Formula  Symmetry  Case  Method  Remark  Result
intermetallic CoPd$_2$Ni$_9$  #123  -  PBEsol+DMFT  -  coefficient of the T-linear term in the electronic heat capacity 272.5 mJ/(mol K²)
barium strontium tantalum oxide (BaSrTa$_2$O$_7$)  #71  -  r²SCAN  -  phonon entropy S$_{ph}$(50 K) 22 J/(mol K); phonon entropy S$_{ph}$(100 K) 74 J/(mol K); phonon entropy S$_{ph}$(200 K) 175 J/(mol K); phonon entropy S$_{ph}$(298 K) 255 J/(mol K); phonon entropy S$_{ph}$(600 K) 424 J/(mol K); phonon entropy S$_{ph}$(1000 K) 558 J/(mol K)
intermetallic NiAuIn$_2$  #164  -  PBEsol+DMFT  -  coefficient of the T-linear term in the electronic heat capacity 4.220 mJ/(mol K²)
potassium copper arsenide (K$_2$CuAs)  #63  -  a learned potential, harmonic, at constant volume, without any electrons' part, on a structure that the potential relaxed and DFT didn't  -  lattice specific heat C$_v$ at 298 K (harmonic phonons, ML potential) 96.4 J/(mol K)
intermetallic Ca$_2$YAu$_2$  #127  -  r²SCAN  -  hull distance 50 meV/atom; energy of cohesion 3.75 eV per atom; density of states at the Fermi level 0.57 per eV per atom; band-structure Sommerfeld coefficient γ$_{band}$ 6.75 mJ/(mol K²); calculated density 7.07 g cm⁻³; formation energy per atom including spin-orbit coupling -0.736 eV per atom
Hf4NiGa  P4/mcc  -  r²SCAN  -  hull distance 26 meV/atom; energy of cohesion 5.87 eV per atom; density of states at the Fermi level 0.92 per eV per atom; band-structure Sommerfeld coefficient γ$_{band}$ 13.08 mJ/(mol K²); calculated density 12.45 g cm⁻³; formation energy per atom including spin-orbit coupling -0.380 eV per atom
amorphous GeSe (atomic ratio Ge:Se = 17:83)  -  -  r2SCAN+rVV10  a learned potential made the glass  vibrational entropy S$_{vib}$ at 300 K 5.06 k_B per atom; phonon zero-point energy 26.8 meV/atom
D019 Ti$_3$Al  -  -  GGA-PBEsol  -  S_298.15 99.80 J/(mol K)
Hg2ZnO3  Pc  -  PET-MAD, harmonic, at constant volume, on a structure that the potential relaxed and DFT didn't  -  lattice specific heat C$_v$ at 298 K (harmonic phonons, ML potential) 126.0 J/(mol K)
hexagonal ReB$_2$  -  -  r2SCAN, quasi-harmonic to first order, at constant pressure, with the electrons' part, if any  -  heat capacity at constant pressure at 300 K (r2SCAN) 47.4 J/(mol K)
palladium gallium telluride (Pd$_8$GaTe$_2$)  #2  -  PBEsol+DMFT  -  coefficient of the T-linear term in the electronic heat capacity 8.70 mJ/(mol K²)
intermetallic LaAu$_4$InAl$_2$  #166  -  r²SCAN  -  hull distance 94 meV/atom; energy of cohesion 3.96 eV per atom; density of states at the Fermi level 0.31 per eV per atom; band-structure Sommerfeld coefficient γ$_{band}$ 5.84 mJ/(mol K²); calculated density 10.93 g cm⁻³; formation energy per atom including spin-orbit coupling -0.579 eV per atom
hafnium titanium oxide (HfTiO)  #156  -  PBEsol+DMFT  -  coefficient of the T-linear term in the electronic heat capacity 2.352 mJ/(mol K²)
lithium europium silicide (LiEu$_2$Si$_3$)  #12  -  r²SCAN  -  hull distance 0.0 meV/atom; energy of cohesion 3.91 eV per atom; density of states at the Fermi level 0.54 per eV per atom; band-structure Sommerfeld coefficient γ$_{band}$ 7.62 mJ/(mol K²); calculated density 5.05 g cm⁻³
(010)-oriented intermetallic TiAl$_5$ surface  #12  t$_{film}$ = 17.1 Å  PBEsol+DMFT  -  coefficient of the T-linear term in the electronic heat capacity 8.946 mJ/(mol K²)
magnesium mercury selenide (MgHgSe$_2$)  #1  -  r2SCAN+rVV10  -  Cv (T = 50 K) 42.4 J/(mol K); Cv (T = 100 K) 69.6 J/(mol K); Cv (T = 200 K) 89.2 J/(mol K); Cv (T = 298 K) 94.8 J/(mol K); Cv (T = 600 K) 98.4 J/(mol K); Cv (T = 1000 K) 99.2 J/(mol K)
intermetallic Sc$_3$MgNi$_4$  #166  -  r²SCAN  -  hull distance 31 meV/atom; energy of cohesion 4.44 eV per atom; density of states at the Fermi level 0.63 per eV per atom; band-structure Sommerfeld coefficient γ$_{band}$ 11.92 mJ/(mol K²); calculated density 5.40 g cm⁻³
yttrium zinc silicide (Y$_3$Zn$_3$Si)  #44  -  r²SCAN  -  hull distance 64 meV/atom; energy of cohesion 3.58 eV per atom; density of states at the Fermi level 0.70 per eV per atom; band-structure Sommerfeld coefficient γ$_{band}$ 11.48 mJ/(mol K²); calculated density 5.30 g cm⁻³
lanthanum aluminum germanide (La$_2$Al$_3$Ge)  #187  -  r²SCAN  -  hull distance 21 meV/atom; energy of cohesion 4.40 eV per atom; density of states at the Fermi level 0.42 per eV per atom; band-structure Sommerfeld coefficient γ$_{band}$ 5.88 mJ/(mol K²); calculated density 4.84 g cm⁻³
ZrPtSi  Pnma  -  PET-OMAD-S (machine-learned potential)  -  softest optical mode frequency at q = 0 (negative if unstable) 83.05 cm⁻¹; average linear thermal expansion coefficient at 300 K 8.606 10⁻⁶/K; overall Grueneisen parameter (T = 300 K) 1.964; Cp (300 K) 68.94 J/(mol K); S_298.15 89.40 J/(mol K)
lanthanum magnesium tin nitride (La$_2$MgSnN)  #123  -  r²SCAN  -  hull distance 54 meV/atom; energy of cohesion 4.51 eV per atom; density of states at the Fermi level 0.48 per eV per atom; band-structure Sommerfeld coefficient γ$_{band}$ 5.60 mJ/(mol K²); calculated density 6.06 g cm⁻³; formation energy per atom including spin-orbit coupling -0.984 eV per atom
Co2Ni4Ga2C  P4/mmm  -  r²SCAN  -  hull distance 76 meV/atom; energy of cohesion 4.74 eV per atom; density of states at the Fermi level 0.23 per eV per atom; band-structure Sommerfeld coefficient γ$_{band}$ 4.86 mJ/(mol K²); calculated density 8.77 g cm⁻³
nickel silicide (Ni$_8$Si)  #139  -  r2SCAN, quasi-harmonic to first order, at constant pressure, with the electrons' part, if any  -  heat capacity at constant pressure at 300 K (r2SCAN) 214.2 J/(mol K)
Pd$_3$In alloyed with Ni at 5 of 18 Pd positions and Pb at 2 of 6 In positions  -  -  r²SCAN  it fails the test of stability  volumetric change from elements to compound -10.60 %; formation energy relative to the pure elements -0.2834 eV/atom; energy relative to competing phases 0.0978 eV/atom
TaSe2S  Cmcm  -  r2SCAN+rVV10  -  hull distance 91 meV/atom; energy of cohesion 4.95 eV per atom; density of states at the Fermi level 0.37 per eV per atom; band-structure Sommerfeld coefficient γ$_{band}$ 3.52 mJ/(mol K²); calculated density 7.40 g cm⁻³; formation energy per atom including spin-orbit coupling -0.742 eV per atom
Mg3ZnSe4  P-43m  -  r2SCAN, harmonic  -  r2SCAN vibrational entropy at 298 K 265.6 J/(mol K); maximum Γ-point phonon frequency ω$_{max}$ (r²SCAN, no non-analytic term correction) 310 cm⁻¹; wavenumber of the largest imaginary mode at the r²SCAN level (written as negative, 0 if absent) 0 cm⁻¹; lowest optical phonon frequency ω$_{opt}$(Γ) in r2SCAN (< 0 if imaginary) 79 cm⁻¹; mean vibrational frequency from the r²SCAN functional 182 cm⁻¹; r2SCAN-calculated energy of zero-point motion 33.8 meV/atom
intermetallic Ti$_8$VGa$_2$  #71  -  r²SCAN  -  hull distance 74 meV/atom; energy of cohesion 4.53 eV per atom; density of states at the Fermi level 0.94 per eV per atom; band-structure Sommerfeld coefficient γ$_{band}$ 24.4 mJ/(mol K²); calculated density 5.23 g cm⁻³
manganese iron boride (MnFe$_3$B$_4$)  #25  -  r²SCAN  -  hull distance 2 meV/atom; energy of cohesion 5.57 eV per atom; density of states at the Fermi level 0.42 per eV per atom; band-structure Sommerfeld coefficient γ$_{band}$ 8.00 mJ/(mol K²); calculated density 6.73 g cm⁻³
sodium mercury fluoride (Na$_2$HgF$_6$)  #58  -  harmonic phonons (r2SCAN, with PBEsol's Born charges)  -  r2SCAN vibrational entropy at 298 K 270.0 J/(mol K); molar heat capacity at constant volume at 298 K (harmonic, r²SCAN) 199.8 J/(mol K); maximum Γ-point phonon frequency ω$_{max}$ (r²SCAN, no non-analytic term correction) 483 cm⁻¹; wavenumber of the largest imaginary mode at the r²SCAN level (written as negative, 0 if absent) 0 cm⁻¹; lowest optical phonon frequency ω$_{opt}$(Γ) in r2SCAN (< 0 if imaginary) 44 cm⁻¹; mean vibrational frequency from the r²SCAN functional 222 cm⁻¹
intermetallic ScZrAuZn  #25  -  r²SCAN  -  hull distance 69 meV/atom; energy of cohesion 4.18 eV per atom; density of states at the Fermi level 0.54 per eV per atom; band-structure Sommerfeld coefficient γ$_{band}$ 5.12 mJ/(mol K²); calculated density 8.71 g cm⁻³; formation energy per atom including spin-orbit coupling -0.541 eV per atom
intermetallic Ir$_2$Co$_3$PtAl$_2$  #47  +1% biaxial strain parallel to (001), zero out-of-plane strain  PBEsol+DMFT  -  coefficient of the T-linear term in the electronic heat capacity 60.536 mJ/(mol K²)
Mn10Ge3Si3  P-62m  -  r2SCAN, harmonic, at constant volume  -  molar heat capacity at constant volume at 298 K (harmonic, r²SCAN) 360 J/(mol K)